Computed values

Ca$_5$O$_6$Pd in C2/m, monoclinic by DFT-r2SCAN → number of electrons in occupied 4d states per Pd atom 8.6, occupied Pd 4d band center relative to the valence band maximum -2.16 eV, number of electrons in occupied 2p states per O atom 5.3, occupied O 2p band center relative to the valence band maximum -2.11 eV
As$_3$InPt$_4$Sr$_2$ in P-4m2, tetragonal by DFT-r2SCAN → number of electrons in occupied 5d states per Pt atom 9.0, centre of gravity of the occupied Pt 5d states with respect to the Fermi energy -3.49 eV, number of electrons in occupied 5s states per In atom 1.3, centre of gravity of the occupied In 5s states with respect to the Fermi energy -6.04 eV, number of electrons in occupied 5p states per In atom 2.1, centre of gravity of the occupied In 5p states with respect to the Fermi energy -3.52 eV
SrCa2WO6 in R-3 by r2SCAN with spin–orbit coupling → SOC-induced valence-band spin splitting 0.00 meV, valence-band linear Rashba/Dresselhaus spin-splitting coefficient 0.00 eV Å, Δ$_{SO}$ (conduction band) 0.47 eV, conduction-electron spin splitting 0.00 meV, conduction band spin splitting parameter α$_c$ 0.00 eV Å
Bi2P4O13 in C2/c, F on O's site, site 8f at 0.11 0.49 0.39 by r2SCAN with HSE06 band edges (remark: further charges may be stable) → zero-phonon line for hole capture in charge state -1 3.66 eV, d$_{FC}$ (hole capture, initial charge state -1) 2.86 eV
BiAsS3 in Pnma, (101) surface, ending in S over AsS and S by r2SCAN+rVV10 → offset of occupied surface levels above the VB edge 0.12 eV, onset of empty surface states below the bulk CB edge 0.15 eV, average surface stress (f$_{xx}$ + f$_{yy}$)/2 (positive in tension) 0.3 N/m
GaLa$_4$Pd$_{12}$ in Im-3m, cubic by DFT-r2SCAN → shortest Pd–Ga bond length 2.48 angstrom, Pd–Pd nearest-neighbor distance 2.82 angstrom, shortest La–Pd bond length 3.04 angstrom
Lu$_2$O$_4$Zn in C2/m, monoclinic, mobile holes (h⁺) by r2SCAN with spin–orbit coupling → S at carrier concentration 1e+18 cm⁻³ and T = 900 K 849 μV/K, S at carrier concentration 1e+19 cm⁻³ and T = 900 K 650 μV/K, S at carrier concentration 1e+20 cm⁻³ and T = 900 K 452 μV/K, S at carrier concentration 1e+21 cm⁻³ and T = 900 K 257 μV/K
BrH$_4$K$_5$ in Immm, orthorhombic by DFT-r2SCAN → hole conductivity effective mass (directional harmonic mean) 3.188 m_0
Ga$_3$La$_3$Si$_2$ in Cmcm, orthorhombic by DFT-r2SCAN → bare conduction-electron plasma energy E$_p$ 2.50 eV, smallest principal value of unscreened ħω_p 2.39 eV, lowest volume plasmon energy E$_p$ 13.24 eV, solar absorptance of an opaque sample 48 %, T$_{lum}$ (film thickness 10 nm) 29 %, hyperbolic spectral bandwidth Δ(ħω) 0.00 eV
AsSSe in C2/m, monoclinic, mobile holes (h⁺) by r2SCAN with spin–orbit coupling (remark: The undoped crystal's own electrons and holes change the coefficient by 10 μV/K or more up to 10¹⁹ per cm³ at 600 K and up to 10²⁰ at 900 K, and the second set's often at heavier doping and lower temperature too. Those values, of which some even have their sign reversed, hang on the gap, and on giving electrons and holes the same relaxation time. r2SCAN usually makes a gap too narrow. HSE06 gives these bands a gap of 0.69 eV) → (PF/τ)_max (300 K) 38 ×10¹⁰ W/(m K² s), (PF/τ)_max (600 K) 86 ×10¹⁰ W/(m K² s), (PF/τ)_max (900 K) 110 ×10¹⁰ W/(m K² s)
Ca$_3$Pd$_3$Sn in Cmcm, orthorhombic by DFT-r2SCAN → density of electronic states at ε$_F$ 0.51 per eV per atom
NiTi in P31m, +2% uniaxial strain along [0001] by DFT-PBEsol → density of states N(E) averaged over approximately E$_F$ ± 0.4 eV 1.152 states/eV per atom, largest local magnetic moment (spin contribution) 0.000 μB, strain energy per atom 1.057 meV per atom, uniaxial normal stress (compression negative) 1.688 GPa
Bi$_2$O$_9$W$_2$ in Pbcn, orthorhombic, Pb on the Bi site ($\mathrm{Pb_{Bi}}$) by DFT-HSE06 → charge-state transition level (+/-) referenced to the VBM 1.11 eV, charge-state transition level (+/-) under the CBM 2.46 eV
BeSe$_2$Zn in I-42d, tetragonal, sheared by +4.5% between the [110] and [001] axes by DFT-r2SCAN → average nearest-neighbor distance ⟨d$_{NN}$⟩ 2.280 angstrom, smallest first-neighbour distance of zinc 2.430 angstrom, maximum first-shell bond length around zinc 2.460 angstrom
Ge$_3$LuNi$_2$ in I4/mmm, tetragonal, double counting: fixed, bands: pbesol, kelvin: 600 by PBEsol+DMFT at 600 K with a fixed double counting → magnetic-ion share of the DMFT DOS at the gap edge where that share is smaller (0 if gapless or if a wide band sets the gap) 0.00 %
Zr5Ge4 in P63/mcm by DFT (LDA) → density 7.61 g/cm^3, ΔE vs. competing phases 26 meV per atom, electronic DOS g(E$_F$) 0.43 per eV per atom
Al$_4$AsP$_2$Sb in Amm2, orthorhombic by N12 (remark: without LO-TO splitting) → maximum zone-center phonon frequency (no LO-TO splitting) 436 cm⁻¹
F$_6$RaTc in R-3m, rhombohedral by DFT-r2SCAN → energy offset ΔE to the next same-spin valence band 0.09 eV
AgCdHgInS$_4$ in I-4, tetragonal, (101) surface plane by r2SCAN+rVV10 (remark: may be polar) → E$_{surf}$ 0.66 J/m2
quartz (silicon dioxide) in P3$_2$21, trigonal, Li–Mg complex ($\mathrm{Li_{i}}$–$\mathrm{Mg_{Si}}$) by PBE0 (remark: the host may rearrange around Mg_Si(0)) → association energy (energy released on pairing) for $\mathrm{Mg_{Si}}^{×}$ + $\mathrm{Li_{i}}^{•}$ ⇌ ($\mathrm{Mg_{Si}}$-$\mathrm{Li_{i}}$)$^{•}$ 0.72 eV
cubic germanium monotelluride by DFT-HSE06 → optical dielectric constant 66.7, real part of the refractive index 8.17, birefringence Δn 0.000, reflectance in the transparent region below the gap 0.611, electronic polarizability 12.0 Å³ per formula unit; vs observed: GeTe (R3m): electronic permittivity = 37 (crystalline, degenerate p-type), refractive index = 6
HfO$_4$V in C2/m, monoclinic by r2SCAN+U → mean local plus induced spin moment per V atom 1 μB
monolayer PtSe2 on CuZn(110) by r2SCAN+rVV10 with HSE06 band edges (remark: this method failed a lab check: a barrier's change between two contacts, against spectra) → barrier height Φ$_{Bn}$ 0.899 eV, barrier height Φ$_{Bp}$ 0.842 eV
MnSe$_4$Zn$_3$ in P-43m, cubic by DFT-r2SCAN → magnitude of the Mn quadrupole coupling constant 0.230 MHz, highest-frequency Mn NQR line 0.069 MHz, principal EFG component V$_{zz}$ at the Se site -7.21 ×10²¹ V/m², selenium electric field gradient (EFG) asymmetry parameter 0.01